Calculated properties

formula & space group & system & method & remark & result \\
\hline
AlCuTi & Imma & - & PBEsol+DMFT & - & largest lasting moment of a d shell in the paramagnet 0.552 μB; largest instantaneous moment of a d shell 1.724 μB; mass enhancement of the quasiparticles 1.430 \\
WV$_2$Si$_6$ & C222 & (001) surface, 6.4 Å thick layer & PBEsol+DMFT & - & largest lasting moment of a d shell in the paramagnet 0.911 μB; largest instantaneous moment of a d shell 2.076 μB; mass enhancement of the quasiparticles 1.663 \\
Nb$_3$C$_2$ & R-3c & in the Zr$_3$C$_2$ lattice & PBEsol+DMFT & - & largest lasting moment of a d shell in the paramagnet 0.087 μB; largest instantaneous moment of a d shell 1.703 μB; mass enhancement of the quasiparticles 1.104 \\
RhMnSe4 & P2/m & - & PBEsol+DMFT & - & largest lasting moment of a d shell in the paramagnet 3.167 μB; largest instantaneous moment of a d shell 3.401 μB \\
ZrVCN & R-3m & Ti on the vanadium site, 1 out of 8 & PBEsol+DMFT & - & largest lasting moment of a d shell in the paramagnet 0.254 μB; largest instantaneous moment of a d shell 1.770 μB \\
V$_3$SSe$_5$ & Cm & - & PBEsol+DMFT & - & largest lasting moment of a d shell in the paramagnet 0.564 μB; largest instantaneous moment of a d shell 1.867 μB; mass enhancement of the quasiparticles 1.578 \\
NiAs-type AlAs & P6$_3$/mmc & Ni on the Al site, 1 out of 18 & PBEsol+DMFT & - & largest lasting moment of a d shell in the paramagnet 0.165 μB; largest instantaneous moment of a d shell 1.031 μB \\
Fe6Co3Pt4Ni3 & Cmmm & Al substituting for Fe (next to 2 Co, 4 Fe, 2 Ni and 4 Pt), 1 in 12 & PBEsol+DMFT & - & largest lasting moment of a d shell in the paramagnet 2.561 μB; largest instantaneous moment of a d shell 2.782 μB \\
Pd$_3$Co & P4/mmm & +1% isotropic strain within the (001) plane & PBEsol+DMFT & - & largest lasting moment of a d shell in the paramagnet 1.884 μB; largest instantaneous moment of a d shell 2.018 μB \\
NbVCrN$_3$ & I4mm & - & PBEsol+DMFT & - & largest lasting moment of a d shell in the paramagnet 2.223 μB; largest instantaneous moment of a d shell 2.651 μB \\
Nb$_2$CuSb$_3$ & P-4m2 & -0.75% uniaxial strain parallel to [001] & PBEsol+DMFT & - & largest lasting moment of a d shell in the paramagnet 0.184 μB; largest instantaneous moment of a d shell 1.766 μB; mass enhancement of the quasiparticles 1.134 \\
B2 MoW & Pm-3m & - & PBEsol+DMFT & - & largest lasting moment of a d shell in the paramagnet 0.047 μB; largest instantaneous moment of a d shell 1.714 μB; mass enhancement of the quasiparticles 1.056 \\
AgRhFe & P4/nmm & - & PBEsol+DMFT & not the ground state & largest lasting moment of a d shell in the paramagnet 2.437 μB; largest instantaneous moment of a d shell 2.719 μB \\
Mo$_2$Y$_2$O$_7$ & Fd-3m & +2% isotropic strain within the (001) plane & PBEsol+DMFT & - & largest lasting moment of a d shell in the paramagnet 1.699 μB; largest instantaneous moment of a d shell 2.158 μB; mass enhancement of the quasiparticles 4.402 \\
Pd$_3$Co$_3$Fe$_2$ & P-4m2 & neutral vacancy on the Co sublattice (next to 2 Co, 4 Fe and 6 Pd), 32-site supercell & PBEsol+DMFT & - & largest lasting moment of a d shell in the paramagnet 2.825 μB; largest instantaneous moment of a d shell 2.952 μB \\
double perovskite RuLuBa$_2$O$_6$ & - & P-1 starting geometry & PBEsol+DMFT & not the ground state & largest lasting moment of a d shell in the paramagnet 2.346 μB; largest instantaneous moment of a d shell 2.664 μB \\
NiCo$_3$ & Pm-3m & P = 3 GPa & PBEsol+DMFT & - & largest lasting moment of a d shell in the paramagnet 0.915 μB; largest instantaneous moment of a d shell 1.648 μB; mass enhancement of the quasiparticles 2.517 \\
Au$_5$Ti$_3$ & P4/mmm & - & PBEsol+DMFT & - & largest lasting moment of a d shell in the paramagnet 0.437 μB; largest instantaneous moment of a d shell 1.700 μB; mass enhancement of the quasiparticles 1.410 \\
Fe$_2$CrCSn & P4/mmm & ε$_{biax}$ = +2% in the (001) plane, all other strains zero & PBEsol+DMFT & - & largest lasting moment of a d shell in the paramagnet 1.112 μB; largest instantaneous moment of a d shell 2.156 μB; mass enhancement of the quasiparticles 2.685 \\
Cs2CrClBr5 & I4mm & -2.4% biaxial strain in the (001) plane & PBEsol+DMFT & - & largest lasting moment of a d shell in the paramagnet 3.140 μB; largest instantaneous moment of a d shell 3.373 μB \\
RuPdCo & P3m1 & - & PBEsol+DMFT & - & largest lasting moment of a d shell in the paramagnet 1.610 μB; largest instantaneous moment of a d shell 1.868 μB; mass enhancement of the quasiparticles 3.621 \\
Mn4Co5 & I4/mmm & - & PBEsol+DMFT & - & largest lasting moment of a d shell in the paramagnet 2.734 μB; largest instantaneous moment of a d shell 3.125 μB \\
Al$_3$PdCo$_2$Zr$_3$ & P-62m & - & PBEsol+DMFT & - & largest lasting moment of a d shell in the paramagnet 0.154 μB; largest instantaneous moment of a d shell 1.450 μB; mass enhancement of the quasiparticles 1.173 \\
Zr$_3$V$_2$S$_3$Se$_7$ & P3m1 & - & PBEsol+DMFT & - & largest lasting moment of a d shell in the paramagnet 1.252 μB; largest instantaneous moment of a d shell 2.023 μB; mass enhancement of the quasiparticles 2.110 \\
Ni2Te & Cmcm & - & PBEsol+DMFT & - & largest lasting moment of a d shell in the paramagnet 0.159 μB; largest instantaneous moment of a d shell 1.009 μB; mass enhancement of the quasiparticles 1.567 \\
CuNiSr$_2$ & R3m & - & PBEsol+DMFT & - & largest lasting moment of a d shell in the paramagnet 0.063 μB; largest instantaneous moment of a d shell 0.861 μB; mass enhancement of the quasiparticles 1.109 \\
SnFeCd & P4/nmm & - & PBEsol+DMFT & - & largest lasting moment of a d shell in the paramagnet 1.893 μB; largest instantaneous moment of a d shell 2.341 μB; mass enhancement of the quasiparticles 4.208 \\
Fe2CuAl3 & P4/mmm & (110) surface, 4.1 Å film & PBEsol+DMFT & - & largest lasting moment of a d shell in the paramagnet 1.652 μB; largest instantaneous moment of a d shell 2.208 μB; mass enhancement of the quasiparticles 3.286 \\
FeRuSr$_2$O$_6$ & C2/m & under uniaxial strain of +1% in the [100] direction, other dimensions fixed & PBEsol+DMFT & - & largest lasting moment of a d shell in the paramagnet 4.608 μB; largest instantaneous moment of a d shell 4.646 μB \\
Al$_7$Co$_2$Fe$_2$ & C2/m & (100) surface, 8.9 Å thick layer & PBEsol+DMFT & - & largest lasting moment of a d shell in the paramagnet 2.685 μB; largest instantaneous moment of a d shell 2.817 μB \\
InAuNi$_2$ & Pm-3m & - & PBEsol+DMFT & - & largest lasting moment of a d shell in the paramagnet 0.097 μB; largest instantaneous moment of a d shell 0.966 μB; mass enhancement of the quasiparticles 1.513 \\
Ag$_2$Cu$_2$Rh$_3$ & I4/mmm & - & PBEsol+DMFT & - & largest lasting moment of a d shell in the paramagnet 0.298 μB; largest instantaneous moment of a d shell 1.272 μB; mass enhancement of the quasiparticles 1.295 \\